DFT (r2SCAN) run on SrCu₄Ga₂ (I4/mcm) finished: energy above hull = 30 meV/atom, cohesive energy = 3.52 eV/atom, states at Fermi level = 0.39 per eV per atom, unenhanced Sommerfeld coefficient = 6.51 mJ/(mol K²), density = 7.06 g/cm³
DFT (r2SCAN) run on Ce₉YO₂₀ (P1̄) finished: energy above hull = 36 meV/atom, cohesive energy = 6.86 eV/atom, states at Fermi level = 0.53 per eV per atom, unenhanced Sommerfeld coefficient = 37.2 mJ/(mol K²), density = 6.92 g/cm³
DFT (r2SCAN) run on ZrTiRh (P4/nmm) finished: energy above hull = 75 meV/atom, cohesive energy = 5.86 eV/atom, states at Fermi level = 0.60 per eV per atom, unenhanced Sommerfeld coefficient = 4.23 mJ/(mol K²), density = 7.77 g/cm³
DFT (r2SCAN) run on Zr₂V₂Ru (I4/mmm) finished: energy above hull = 66 meV/atom, cohesive energy = 5.66 eV/atom, states at Fermi level = 0.66 per eV per atom, unenhanced Sommerfeld coefficient = 7.75 mJ/(mol K²), density = 7.42 g/cm³
r²SCAN+rVV10 run on Ba6AsSe2Br3 (C2/m) finished: energy above hull = 0.0 meV/atom, cohesive energy = 4.28 eV/atom, states at Fermi level = 0.34 per eV per atom, unenhanced Sommerfeld coefficient = 9.6 mJ/(mol K²), density = 4.97 g/cm³
DFT (r2SCAN) run on NaEuCoH₆ (F4̄3m) finished: energy above hull = 0.0 meV/atom, cohesive energy = 2.93 eV/atom, states at Fermi level = 0.17 per eV per atom, unenhanced Sommerfeld coefficient = 3.60 mJ/(mol K²), density = 4.46 g/cm³
DFT (r2SCAN) run on Sc5Al2Sb (I4/mcm) finished: energy above hull = 35 meV/atom, cohesive energy = 4.30 eV/atom, states at Fermi level = 0.72 per eV per atom, unenhanced Sommerfeld coefficient = 13.52 mJ/(mol K²), density = 3.81 g/cm³, formation energy with spin-orbit coupling = -0.563 eV/atom
DFT (r2SCAN) run on Ti₂IrPtCu₂Al₂ (P4̄m2) finished: energy above hull = 0.0 meV/atom, cohesive energy = 5.39 eV/atom, states at Fermi level = 0.66 per eV per atom, unenhanced Sommerfeld coefficient = 12.32 mJ/(mol K²), density = 9.78 g/cm³, formation energy with spin-orbit coupling = -0.746 eV/atom
DFT (r2SCAN) run on CuZn₁₁Ga₁₇ (Cm) finished: energy above hull = 99 meV/atom, cohesive energy = 2.27 eV/atom, states at Fermi level = 0.27 per eV per atom, unenhanced Sommerfeld coefficient = 18.3 mJ/(mol K²), density = 6.75 g/cm³
DFT (r2SCAN) run on LaAuIn (P-62m) finished: energy above hull = 0.0 meV/atom, cohesive energy = 4.12 eV/atom, states at Fermi level = 0.44 per eV per atom, unenhanced Sommerfeld coefficient = 3.09 mJ/(mol K²), density = 9.80 g/cm³, formation energy with spin-orbit coupling = -0.889 eV/atom
DFT (r2SCAN) run on BaSrNi₄Si₂ (P6̄m2) finished: energy above hull = 23 meV/atom, cohesive energy = 4.44 eV/atom, states at Fermi level = 0.62 per eV per atom, unenhanced Sommerfeld coefficient = 11.60 mJ/(mol K²), density = 5.64 g/cm³
DFT (r2SCAN) run on La₂Au₄Zn₅ (Fmmm) finished: energy above hull = 11 meV/atom, cohesive energy = 3.20 eV/atom, states at Fermi level = 0.40 per eV per atom, unenhanced Sommerfeld coefficient = 10.4 mJ/(mol K²), density = 10.45 g/cm³, formation energy with spin-orbit coupling = -0.586 eV/atom